First-principles data

When Rh₂NbIn (P4/mmm, No. 123) is calculated with r2SCAN, the cell volume is 64.36 Å³ and the number of formula units Z is 1.
When Na₅TlO₄ (Pmmn, No. 59) is calculated with r2SCAN, the cell volume is 313.0 Å³ and the number of atoms in the cell is 20.
When B2 ScRu (Pm-3m) is calculated with MACE-MPA-0 (machine-learned potential), the cell volume (2 atoms) is 33.29 Å³.
When C₂₂H₁₈B₂ (P2₁/c, No. 14) is calculated with r2SCAN+D4, the cell volume is 762.1 Å³ and the number of formula units Z is 2.
When half-Heusler YPtBi is calculated with PBEsol, the cell volume is 294.1 Å³ and the number of atoms in the cell is 12.
We ran r2SCAN on costibite CoSbS (Pmn21) and found that its cell volume is 101.8 Å³ and its number of atoms in the cell is 6.
When Ge₃SiO₈ (P3₂21, No. 154) is calculated with r2SCAN, the cell volume is 479.5 Å³ and the number of formula units Z is 3.
When Sr4Mg2Sb3As (Cm) is calculated with r2SCAN, the cell volume is 660.7 Å³ and the number of atoms in the cell is 20.
We ran r2SCAN on Pr₂Ni₁₅ (R3̄m, No. 166) and found that its cell volume (hexagonal axes, Z = 3) is 649.7 Å³.
When YInTe₃ (P3̄m1, No. 164) is calculated with optB86b-vdW, the cell volume (Z = 2) is 359.2 Å³ and the volume per atom is 35.92 Å³.
When MnRuP (P6̄2m, No. 189) is calculated with PBE, the cell volume is 118.8 Å³ and the number of atoms in the cell is 9.
We ran PBEsol on Hf₂Zr₂RuRh₃ (Cm, No. 8) and found that its cell volume (32 atoms) is 554.1 Å³.
We ran PET-OMat-S (machine-learned potential) on InGaAsBi (R3m, No. 160) and found that its cell volume (hexagonal axes) is 378.6 Å³ and its number of atoms in the cell is 12.
We ran r2SCAN on MgZnSeTe (Cc, No. 9) and found that its cell volume is 442.1 Å³ and its number of formula units Z is 4.
When C₄H₄N₆Te₅ (P2₁/c, No. 14) is calculated with r2SCAN+D3(BJ), the cell volume (Z = 4) is 1430 Å³ and the volume per atom is 18.82 Å³.
When Rb₃CuO₂ (P2₁/c, No. 14) is calculated with r2SCAN+U, the cell volume (24 atoms) is 564.7 Å³.
We ran r2SCAN+rVV10 on NiBTe₃ (P3̄1m, No. 162) and found that its cell volume (Z = 2) is 220.6 Å³ and its volume per atom is 22.06 Å³.
We ran r2SCAN on Hf₃CN₂ (I4/mmm, No. 139) and found that its cell volume is 142.8 Å³ and its number of atoms in the cell is 12.
When K5Te (Pmmn) is calculated with r2SCAN, the cell volume (12 atoms) is 758.9 Å³.
When Al₂GeSe (I4̄2d, No. 122) is calculated with r2SCAN, the cell volume (16 atoms) is 379.2 Å³.
We ran r2SCAN on TiVWMn (F4̄3m, No. 216) and found that its cell volume (Z = 4) is 223.8 Å³.
When IrSbTe (P2₁3, No. 198) is calculated with HSE06+D3, the cell volume (12 atoms) is 252.7 Å³.
We ran MACE-MPA-0 (machine-learned potential) on ZnCdSi2As4 (I-4) and found that its cell volume is 377.9 Å³ and its number of formula units Z is 2.
We ran r2SCAN on La₄NiPd (P4/mcc, No. 124) and found that its cell volume is 338.3 Å³ and its number of atoms in the cell is 12.